Calculated properties

compound	symmetry	method	remark	total spin moment [μB/formula unit]
Ti₁₂N	P3̄1m	DFT (r2SCAN)	-	0.00
ScCrMnC₂	C2/m	DFT (r2SCAN)	-	0.00
CsCl-type GdZn	-	DFT (r2SCAN)	-	7.73
RbLi₄F₅	F4̄3m	hybrid DFT (HSE06)	-	0.00
YRhGeO5	Pbam	DFT (r2SCAN)	-	0.00
Mo9O26	P2/c	r2SCAN+U	the magnetic order is undecided	0.00
BaCrHO₂	Cm	DFT (r2SCAN)	-	0.00
pyrochlore lanthanum hafnate	-	DFT (PBEsol)	-	0.00
W₆Re₈Os	P4₂/mnm	DFT (r2SCAN)	-	0.00
mariinskite (beryllium chromite)	-	r2SCAN+U	-	0.00
AlSi₂P	R3m	r2SCAN+rVV10	-	0.00
MoNi₆Si	Cmmm	DFT (r2SCAN)	-	0.00